Computed values

MgSc4ON4 (I4/m) | r2SCAN | conventional cell volume (Z = 2): 222.4 Å³
Sc3AsTe3 (P6_3/m) | r2SCAN+rVV10 | unit cell volume (Z = 2): 423.5 Å³